{"compound": "orthorhombic BaCeW2N6", "space_group": "Amm2, No. 38", "method": "DFT-r2SCAN", "volume of the unit cell [Å³]": 281.2, "number of formula units Z": 2}
{"compound": "monoclinic Be3Ga2B2S9", "space_group": "Cc, No. 9", "method": "DFT-r2SCAN", "unit cell volume [Å³]": 1064, "number of formula units Z": 4}
{"compound": "Sc2SbTe", "space_group": "P63/mmc", "method": "r2SCAN+rVV10", "unit cell volume [Å³]": 203.4, "number of atoms in the cell": 8}
{"compound": "trigonal Fe2Cl7", "space_group": "P-31m, No. 162", "method": "r2SCAN+rVV10", "cell volume V [Å³]": 241.1, "number of atoms in the cell": 9, "volume per atom [Å³]": 26.79}
{"compound": "Ra2Bi3SbO12", "space_group": "C2", "method": "DFT-PBEsol", "remark": "doubtful: the cell isn't fully relaxed", "volume of the conventional unit cell (36 atoms) [Å³]": 632.3}
{"compound": "monoclinic Ga4P3As", "space_group": "Cm, No. 8", "method": "DFT (LDA)", "unit cell volume (16 atoms) [Å³]": 324.8}
{"compound": "tetragonal Sc5SnBi4", "space_group": "I4/m, No. 87", "method": "DFT-PBEsol", "unit-cell volume (Z = 2) [Å³]": 517.9}
{"compound": "orthorhombic TiTaMo3", "space_group": "Fmm2, No. 42", "method": "DFT-r2SCAN", "unit cell volume [Å³]": 322.8, "number of atoms in the cell": 20, "volume per atom [Å³]": 16.14}